Computed values

Calculations on tetragonal Bi2 Ga3 P1 [I-4m2] with DFT (PBEsol) yield a unit cell volume of 328.7 Å³ and a number of formula units Z of 2.

Calculations on CuSbS2 [P3m1] with r2SCAN meta-GGA yield a cell volume of 82.32 Å³ and a number of formula units Z of 1.

Calculations on cubic O3 Pb1 Sn1 [Fd-3m] with HSE06 hybrid DFT yield a unit cell volume (Z = 16) of 1192 Å³ and a volume per atom of 14.90 Å³.

With r2SCAN meta-GGA, we obtain for CeGaO3 [Pm-3m] a unit cell volume of 57.75 Å³ and a number of atoms in the cell of 5.

Calculations on rhombohedral Ba24 O32 Sn1 Sr7 [R3m] with r²SCAN0 yield a unit cell volume (hexagonal axes) of 3878 Å³ and a number of formula units Z of 3.

With optB86b-vdW, we obtain for rhombohedral Er1 Na1 Te2 [R-3m] a unit-cell volume (hexagonal axes, 12 atoms) of 367.3 Å³.

With r2SCAN meta-GGA, we obtain for HfTi2N2 [Cmmm] a cell volume V (Z = 2) of 122.7 Å³.

Calculations on tetragonal Ni1 O1 [I4/mmm] with DFT (PBEsol) (remark: not the ground state; doubtful) yield a unit cell volume of 34.83 Å³ and a number of atoms in the cell of 4.

Calculations on rhombohedral ordered Zr₀.₇₅Ti₀.₂₅Zn₂ [R3m] with r2SCAN meta-GGA yield a unit-cell volume (hexagonal axes, 36 atoms) of 579.1 Å³.

Calculations on tetragonal Pd1 Ti1 Zr1 [P4/nmm] with r2SCAN meta-GGA yield a unit cell volume (Z = 2) of 107.8 Å³ and a volume per atom of 17.97 Å³.

Calculations on monoclinic F1 Ge2 S4 [C2] with r²SCAN+rVV10 yield a unit cell volume (Z = 16) of 2485 Å³ and a volume per atom of 22.19 Å³.

With r2SCAN meta-GGA, we obtain for cubic Li1 Nb1 Os1 Si1 [F-43m] a volume of the unit cell of 221.0 Å³, a number of formula units Z of 4 and a volume per atom of 13.81 Å³.